compound	symmetry	theory	result
YRhIr2B2	Cmmm	r²SCAN	states at the Fermi level per eV per atom of its element (Y 4d) 0.23; states at the Fermi level per eV per atom of its element (Rh 4d) 0.39; states at the Fermi level per eV per atom of its element (Ir 5d) 0.38; states at the Fermi level per eV per atom of its element (B 2p) 0.15
BaIrAs	P213	r2SCAN+rVV10	states at the Fermi level per eV per atom of its element (Ba 5d) 0.18; states at the Fermi level per eV per atom of its element (Ir 5d) 0.31; states at the Fermi level per eV per atom of its element (As 4s) 0.010; states at the Fermi level per eV per atom of its element (As 4p) 0.22
BaAgAlSn2	I-4m2	r²SCAN	states at the Fermi level per eV per atom of its element (Ba 5d) 0.18; states at the Fermi level per eV per atom of its element (Ag 4d) 0.043; states at the Fermi level per eV per atom of its element (Al 3p) 0.11; states at the Fermi level per eV per atom of its element (Sn 5s) 0.030; states at the Fermi level per eV per atom of its element (Sn 5p) 0.24
HfMoGa6	P4/mmm	r²SCAN	states at the Fermi level per eV per atom of its element (Hf 5d) 0.51; states at the Fermi level per eV per atom of its element (Mo 4d) 1.39; states at the Fermi level per eV per atom of its element (Ga 4s) 0.027; states at the Fermi level per eV per atom of its element (Ga 4p) 0.11
La2PtZn4Ge3	P-4m2	r²SCAN	states at the Fermi level per eV per atom of its element (La 5d) 0.71; states at the Fermi level per eV per atom of its element (La 4f) 0.090; states at the Fermi level per eV per atom of its element (Pt 5d) 0.23; states at the Fermi level per eV per atom of its element (Zn 3d) 0.013; states at the Fermi level per eV per atom of its element (Ge 4s) 0.026; states at the Fermi level per eV per atom of its element (Ge 4p) 0.26
BaSn2As2	R-3m	r2SCAN+rVV10	states at the Fermi level per eV per atom of its element (Ba 5d) 0.003; states at the Fermi level per eV per atom of its element (Sn 5s) 0.004; states at the Fermi level per eV per atom of its element (Sn 5p) 0.006; states at the Fermi level per eV per atom of its element (As 4s) 0.002; states at the Fermi level per eV per atom of its element (As 4p) 0.008
Co3Sn5Ge	C2/m	r²SCAN	states at the Fermi level per eV per atom of its element (Co 3d) 0.39; states at the Fermi level per eV per atom of its element (Sn 5s) 0.028; states at the Fermi level per eV per atom of its element (Sn 5p) 0.16; states at the Fermi level per eV per atom of its element (Ge 4s) 0.035; states at the Fermi level per eV per atom of its element (Ge 4p) 0.11
Mn2BrCl4	Fdd2	r2SCAN+U+rVV10	states at the Fermi level per eV per atom of its element (Mn 3d) 0.19; states at the Fermi level per eV per atom of its element (Br 4p) 0.25; states at the Fermi level per eV per atom of its element (Cl 3p) 0.14
Ag3BrCl3	P21/m	r2SCAN+rVV10	states at the Fermi level per eV per atom of its element (Ag 4d) 0.54; states at the Fermi level per eV per atom of its element (Br 4p) 0.96; states at the Fermi level per eV per atom of its element (Cl 3p) 0.45
V5As	Cmmm	r²SCAN	states at the Fermi level per eV per atom of its element (V 3d) 0.59; states at the Fermi level per eV per atom of its element (As 4s) 0.013; states at the Fermi level per eV per atom of its element (As 4p) 0.040